{"formula": "tetragonal copper cobalt palladium arsenide (CuCoPd₂As₂)", "sg": "P-4m2, #115", "xc": "PET-OMat-S (machine-learned potential)", "volume of the unit cell (6 atoms) [Å³]": 87.42, "volume per atom [Å³]": 14.57}
{"formula": "AgCrS2", "sg": "R3m", "xc": "r²SCAN", "unit cell volume (hexagonal axes, 12 atoms) [Å³]": 219.8}
{"formula": "CrO2", "sg": "Pbcn", "xc": "r²SCAN", "cell volume V (12 atoms) [Å³]": 111.5, "volume per atom [Å³]": 9.290}
{"formula": "Mn2MoN", "sg": "R-3m", "xc": "N12", "remark": "not the ground state", "volume of the unit cell (hexagonal axes, 12 atoms) [Å³]": 128.8, "volume per atom [Å³]": 10.73}